First-principles data

Within r²SCAN+rVV10 shifted to the HSE06 gap, AlCrSe3 in Cmc21, no. 36 is found to have an index of refraction along a at a wavelength of 589 nm of 3.51, a refractive index along the b axis at 589 nm of 3.16 and a RI at 589 nm (along c) of 3.53.

Within r²SCAN+U shifted to the HSE06 gap, CsCeMnO3 in Cmcm, no. 63 is found to have an index of refraction along a at a wavelength of 589 nm of 1.96, a refractive index along the b axis at 589 nm of 1.83 and a RI at 589 nm (along c) of 1.92.

FeVSe2 in P21/c, no. 14 was studied in r²SCAN+rVV10 shifted to the HSE06 gap, where its n(589 nm) at 13° from the a axis equals 3.39, its n(589 nm) at 15° from c equals 4.27 and its refractive index along the b axis at 589 nm equals 3.82.

Within r²SCAN shifted to the HSE06 gap, Na3CeEr2S6 in C2/m, no. 12 is found to have a n(589 nm, E ⊥ ab) of 2.03, a n(589 nm) at 24° from the a axis of 2.14 and a real part of the refractive index at 589 nm with the electric field 24° off the b axis of 2.15.

Within r²SCAN+U shifted to the HSE06 gap, NiP3O9 in P-1 is found to have a real part of the refractive index at 589 nm with the electric field 47° off the b axis of 0.32, a n(589 nm) at 31° from c of 1.55 and a n(589 nm) at 35° from the a axis of 1.76.

Within r²SCAN+U shifted to the HSE06 gap, Na6CrCl8 in I4/mmm is found to have an ordinary refractive index at 589 nm of 1.60 and a RI at 589 nm (along c) of 1.59.

C8H12BrN3O3S in P21 was studied in r²SCAN+rVV10 shifted to the HSE06 gap, where its n(589 nm) at 51° from c equals 1.66, its refractive index along the b axis at 589 nm equals 1.83 and its n(589 nm) at 37° from the a axis equals 1.91.

Ba2CaF6 in Immm, no. 71 was studied in r²SCAN shifted to the HSE06 gap, where its index of refraction along a at a wavelength of 589 nm equals 1.50, its refractive index along the b axis at 589 nm equals 1.51 and its RI at 589 nm (along c) equals 1.51.

Within r²SCAN+U+rVV10 shifted to the HSE06 gap, CH10Cl3MnNO2 in P21/c, no. 14 is found to have a n(589 nm) at 5° from the a axis of 1.62, a n(589 nm) nearly ⊥ ab of 1.65 and a refractive index along the b axis at 589 nm of 1.68.

Within r²SCAN shifted to the HSE06 gap, Rb2Pu3VO12 in P1, no. 1 is found to have a n(589 nm) at 38° from the a axis of 1.96, a real part of the refractive index at 589 nm with the electric field 51° off the b axis of 2.08 and a n(589 nm) at 8° from c of 2.16.

Within r²SCAN+rVV10 shifted to the HSE06 gap, C20H11NO2 in C2/c, no. 15 is found to have a n(589 nm) at 33° from c of 1.65, a refractive index along the b axis at 589 nm of 2.29 and a n(589 nm) at 33° from the a axis of 2.52.

Within r²SCAN shifted to the HSE06 gap, thulium pentaphosphide in P21/m, no. 11 is found to have a RI at 589 nm (along c) of 3.53, a refractive index along the b axis at 589 nm of 3.81 and a n(589 nm) for E ⊥ bc of 3.96.

Within r²SCAN shifted to the HSE06 gap, Mg5TiO4(BO3)2 in Pmc21, no. 26 is found to have an index of refraction along a at a wavelength of 589 nm of 1.90, a refractive index along the b axis at 589 nm of 1.90 and a RI at 589 nm (along c) of 1.88.

Within r²SCAN+rVV10 shifted to the HSE06 gap, RbK2Ag3Bi2 in R-3m, no. 166 is found to have an ordinary refractive index at 589 nm of 4.27 and a RI at 589 nm (along c) of 6.16.

Cs2PbZn2Te4 in C2/m, no. 12 was studied in r²SCAN+rVV10 shifted to the HSE06 gap, where its n(589 nm) nearly ⊥ ab equals 2.86, its refractive index along the b axis at 589 nm equals 3.05 and its n(589 nm) at 5° from the a axis equals 3.22.

Within r²SCAN+rVV10 shifted to the HSE06 gap, CrH2C4PO4 in Cmce, no. 64 is found to have an index of refraction along a at a wavelength of 589 nm of 2.21, a refractive index along the b axis at 589 nm of 2.01 and a RI at 589 nm (along c) of 2.15.

Within r²SCAN+U+rVV10 shifted to the HSE06 gap, K2NiI2Br2 in Fmmm, no. 69 is found to have an index of refraction along a at a wavelength of 589 nm of 1.76, a refractive index along the b axis at 589 nm of 2.16 and a RI at 589 nm (along c) of 1.97.

Within r²SCAN+rVV10 shifted to the HSE06 gap, cesium thiocyanate in Pnma, no. 62 is found to have an index of refraction along a at a wavelength of 589 nm of 1.94, a refractive index along the b axis at 589 nm of 1.64 and a RI at 589 nm (along c) of 1.87.

Ba2Cu2O3 in C2/m, no. 12 was studied in r²SCAN shifted to the HSE06 gap, where its n(589 nm, E ⊥ ab) equals 2.02, its refractive index along the b axis at 589 nm equals 2.04 and its index of refraction along a at a wavelength of 589 nm equals 2.06.

Within r²SCAN shifted to the HSE06 gap, PmBN2 in R-3c, no. 167 is found to have an ordinary refractive index at 589 nm of 2.50 and a RI at 589 nm (along c) of 2.41.

Within r²SCAN+rVV10 shifted to the HSE06 gap, K2MgHf2Se6 in C2/m, no. 12 is found to have a n(589 nm, E ⊥ ab) of 2.45, an index of refraction along a at a wavelength of 589 nm of 2.86 and a refractive index along the b axis at 589 nm of 2.88.

Mn6O7F5 in P1, no. 1 was studied in r²SCAN+U shifted to the HSE06 gap, where its n(589 nm) at 30° from the a axis equals 2.18, its real part of the refractive index at 589 nm with the electric field 36° off the b axis equals 2.46 and its n(589 nm) at 27° from c equals 2.53.

Rb3KTl2H6 in P-3m1, no. 164 was studied in r²SCAN shifted to the HSE06 gap, where its ordinary refractive index at 589 nm equals 2.21 and its RI at 589 nm (along c) equals 2.23.

Ba2SrSi6O12N2 in P-3, no. 147 was studied in r²SCAN shifted to the HSE06 gap, where its ordinary refractive index at 589 nm equals 1.70 and its RI at 589 nm (along c) equals 1.71.

Within r²SCAN+rVV10 shifted to the HSE06 gap, SnC5ONH4SCl in P-1, no. 2 is found to have a n(589 nm) at 41° from c of 1.86, a n(589 nm) at 28° from the a axis of 2.19 and a real part of the refractive index at 589 nm with the electric field 49° off the b axis of 2.26.

Within r²SCAN+rVV10 shifted to the HSE06 gap, K3AgMgCl6 in R-3m, no. 166 is found to have an ordinary refractive index at 589 nm of 1.63 and a RI at 589 nm (along c) of 1.65.

Within r²SCAN+rVV10 shifted to the HSE06 gap, C7H14ClN10NdO6 in P-1, no. 2 is found to have a n(589 nm) at 33° from the a axis of 1.59, a real part of the refractive index at 589 nm with the electric field 46° off the b axis of 1.74 and a n(589 nm) at 40° from c of 1.81.

KHf(CO3)(PO4) in P21, no. 4 was studied in r²SCAN shifted to the HSE06 gap, where its refractive index along the b axis at 589 nm equals 1.55, its n(589 nm) at 14° from the a axis equals 1.59 and its n(589 nm) at 21° from c equals 1.66.

Within r²SCAN+rVV10 shifted to the HSE06 gap, Zn(NO3)2·2H2O in P21/c, no. 14 is found to have a refractive index along the b axis at 589 nm of 1.54, a n(589 nm) nearly ⊥ ab of 1.66 and a n(589 nm) at 3° from the a axis of 1.77.

Within r²SCAN+U+rVV10 shifted to the HSE06 gap, RbLiCoBr4 in P21/m is found to have a refractive index along the b axis at 589 nm of 1.76, a n(589 nm) at 16° from c of 1.76 and a n(589 nm) at 31° from the a axis of 1.80.

RbCu2Br3 in Cmcm, no. 63 was studied in r²SCAN+rVV10 shifted to the HSE06 gap, where its index of refraction along a at a wavelength of 589 nm equals 1.94, its refractive index along the b axis at 589 nm equals 1.93 and its RI at 589 nm (along c) equals 1.93.

Within r²SCAN+rVV10 shifted to the HSE06 gap, C8H6N6O5 in P-1 is found to have a n(589 nm) at 16° from the a axis of 1.57, a n(589 nm) at 24° from c of 1.96 and a real part of the refractive index at 589 nm with the electric field 22° off the b axis of 2.04.